DFT results

YLuN2 (P-3m1, trigonal), at 12 gigapascals
functional: r²SCAN
onset of strong absorption (10 per μm): 1.081 eV
reflectance at 589 nm: 26.03 %
refractive index at 589 nm: 2.804
refractive index at 193 nm: 2.451
extinction coefficient at 193 nm: 0.946

Al2Te3 (I41md, tetragonal)
functional: SOGGA
onset of strong absorption (10 per μm): 2.642 eV
reflectance at 589 nm: 29.40 %
refractive index at 589 nm: 3.366
extinction coefficient at 589 nm: 0.082
refractive index at 193 nm: 1.282
extinction coefficient at 193 nm: 2.284